Computed values

CsIn2 (space group Imma) by r2SCAN -> lowest q = 0 optical phonon frequency ν_opt (minus sign if imaginary) 31.55 cm-1
In5P4As (space group Imm2, orthorhombic) by GFN1-xTB (tight binding) -> lowest q = 0 optical phonon frequency ν_opt (minus sign if imaginary) 35.71 cm-1
SrZnAsI (space group R-3m, rhombohedral) by rVV10 -> lowest q = 0 optical phonon frequency ν_opt (minus sign if imaginary) 21.53 cm-1
scheelite-type LuVO4 (space group I41/a, tetragonal) by HSE06 -> lowest q = 0 optical phonon frequency ν_opt (minus sign if imaginary) 110.7 cm-1
LiAuC2 (space group P-6m2) by LDA -> lowest q = 0 optical phonon frequency ν_opt (minus sign if imaginary) 123.6 cm-1
InSiTe3 (space group P-31m, trigonal) by HSE06+D3 -> lowest q = 0 optical phonon frequency ν_opt (minus sign if imaginary) 33.01 cm-1
Ir5Ni (space group P4/mmm, tetragonal), biaxial ε_∥ = -1%, (110) plane by PBEsol -> lowest q = 0 optical phonon frequency ν_opt (minus sign if imaginary) 82.23 cm-1
Ta4W5 (space group P-3m1, trigonal) by PET-OMAD-S (machine-learned potential) -> lowest q = 0 optical phonon frequency ν_opt (minus sign if imaginary) 88.31 cm-1
Li2Al2SSe3 (space group C2, monoclinic) by rVV10+U -> lowest q = 0 optical phonon frequency ν_opt (minus sign if imaginary) 82.89 cm-1
La2Y2PSbBi2 (space group P2/m), +2.4% biaxial strain in the (100) plane by r2SCAN -> lowest q = 0 optical phonon frequency ν_opt (minus sign if imaginary) 51.87 cm-1
fluorite-type PtAl2, uniaxial strain ∥ [001]: -3.6% by MEAM (force field) -> lowest q = 0 optical phonon frequency ν_opt (minus sign if imaginary) 301.7 cm-1
BaErB2O6 (space group R-3, rhombohedral) by SevenNet-0 (machine-learned potential) -> lowest q = 0 optical phonon frequency ν_opt (minus sign if imaginary) 55.84 cm-1
Ca2ScSe3 (space group Immm, orthorhombic) by rVV10 -> lowest q = 0 optical phonon frequency ν_opt (minus sign if imaginary) 103.0 cm-1
TiRh2Al3 (space group P4/mmm, tetragonal), ε_biax = +1.5% in the (001) plane, all other strains zero by HSE06 -> lowest q = 0 optical phonon frequency ν_opt (minus sign if imaginary) 110.7 cm-1
YAgOTe (space group R-3m, rhombohedral) by PBEsol (remark: doubtful: differences from other cells or methods may come from unequal k-meshes, smearings or other settings) -> lowest q = 0 optical phonon frequency ν_opt (minus sign if imaginary) 74.06 cm-1
MgGeO3 (space group R32, rhombohedral), cell parameters taken from MgSiO3 by PET-OMat-S (machine-learned potential) -> lowest q = 0 optical phonon frequency ν_opt (minus sign if imaginary) 241.8 cm-1
CaRuSn (space group P4/nmm, tetragonal) by HSE12s -> lowest q = 0 optical phonon frequency ν_opt (minus sign if imaginary) 109.9 cm-1
Co2PdNi2 (space group C2/m, monoclinic) by EAM (force field) -> lowest q = 0 optical phonon frequency ν_opt (minus sign if imaginary) 152.5 cm-1
MgHg4S4Se (space group R3m, rhombohedral) by r2SCAN -> lowest q = 0 optical phonon frequency ν_opt (minus sign if imaginary) 18.39 cm-1
SrPtP2 (space group P2/m, monoclinic), cell parameters taken from SrPtAs2 by HISS -> lowest q = 0 optical phonon frequency ν_opt (minus sign if imaginary) 78.18 cm-1
SrSnN2 (space group I-42d), on the lattice of CaSnN2 by HSE06 -> lowest q = 0 optical phonon frequency ν_opt (minus sign if imaginary) 131.8 cm-1
CdZn2S2Se (space group C222, orthorhombic), ε_biax = +1.5% in the (001) plane, all other strains zero by r2SCAN -> lowest q = 0 optical phonon frequency ν_opt (minus sign if imaginary) 32.06 cm-1
Y2O (space group P63mc, hexagonal) by MACE-MPA-0 (machine-learned potential) -> lowest q = 0 optical phonon frequency ν_opt (minus sign if imaginary) 35.72 cm-1
RbLi2P (space group R-3m, rhombohedral) by PBEsol+D3(BJ) -> lowest q = 0 optical phonon frequency ν_opt (minus sign if imaginary) 65.79 cm-1
Li5PS (space group P4/mmm, tetragonal), uniaxial strain ∥ [001]: -0.8% by r2SCAN+D3(BJ)-ATM -> lowest q = 0 optical phonon frequency ν_opt (minus sign if imaginary) 169.8 cm-1, average ε_∞ 5.200, long-wavelength refractive index n_∞ averaged over polarisation directions 2.280, linear birefringence (e-ray index minus o-ray index) -0.021
MoW3O12 (space group Pm), +1.6% biaxial strain in the (001) plane by PBEsol -> lowest q = 0 optical phonon frequency ν_opt (minus sign if imaginary) -224.1 cm-1
Nb4B2SnTe (space group P-6m2) by MACE-MPA-0 (machine-learned potential) -> lowest q = 0 optical phonon frequency ν_opt (minus sign if imaginary) 74.98 cm-1
Mg3CdO4 (space group Cmmm, orthorhombic) by AM05 -> lowest q = 0 optical phonon frequency ν_opt (minus sign if imaginary) 154.9 cm-1
W2NiAl3 (space group R-3m, rhombohedral), cell parameters taken from Ta2NiAl3 by PET-OMat-S (machine-learned potential) -> lowest q = 0 optical phonon frequency ν_opt (minus sign if imaginary) 92.99 cm-1
Mo4Ir3Pt (space group Fmm2, orthorhombic) by PBEsol -> lowest q = 0 optical phonon frequency ν_opt (minus sign if imaginary) 113.2 cm-1, λ_ep 0.363, mean free path l_e of conduction electrons at 300 K 8.888 nm
Al4PAs2Sb (space group I-42m), +3% uniaxial strain along [100] by r2SCAN -> lowest q = 0 optical phonon frequency ν_opt (minus sign if imaginary) 98.27 cm-1, lattice thermal conductivity (κ_xx + κ_yy + κ_zz)/3 at 300 K 39.03 W/(m·K), phonon thermal conductivity perpendicular to the c-axis at 300 K 40.08 W/(m·K), lattice thermal conductivity κ_L along c at 300 K 36.92 W/(m·K), average lattice thermal conductivity of the isotopically pure crystal at 300 K 39.58 W/(m·K)
CaBeZn2O4 (space group I-42m, tetragonal) by PBEsol -> lowest q = 0 optical phonon frequency ν_opt (minus sign if imaginary) 142.7 cm-1